Crystal; Space group; Method; Remark; Result
fcc Pt(100)/tetragonal PrOBr(001) Schottky contact; -; r2SCAN+rVV10 with HSE06 band edges; "this method failed a lab check: a barrier's change between two metals on one substrate; 4f levels left out"; "n-SBH 2.30 eV; p-SBH 3.08 eV"
WS2; P-6m2; r2SCAN + spin-orbit coupling; The undoped crystal's own electrons and holes change the coefficient by 10 μV/K or more up to 10¹⁸ per cm³ at 900 K, and the second set's often at heavier doping and lower temperature too. Those values hang on the gap, and on giving electrons and holes the same relaxation time. r2SCAN usually makes a gap too narrow. HSE06 gives these bands a gap of 1.59 eV; "a-axis electrical conductivity per relaxation time σ/τ of the undoped material at 600 K 9.1e-05 ×10¹⁸ per Ω m s; a-axis electrical conductivity per relaxation time σ/τ of the undoped material at 900 K 0.0080 ×10¹⁸ per Ω m s"
InZn3Ca2; Fmmm; r²SCAN; -; "3d-projected local density of states at the Fermi level per eV per calcium atom 0.58; 3d-projected local density of states at the Fermi level per eV per zinc atom 0.007; 5s-projected local density of states at the Fermi level per eV per indium atom 0.024; 5p-projected local density of states at the Fermi level per eV per indium atom 0.74"
BaMg11Pd; C2/m; r²SCAN; -; "C11 74.0 GPa; C12 19.1 GPa; C13 22.2 GPa; C22 68.0 GPa; C23 32.0 GPa; C33 59.8 GPa"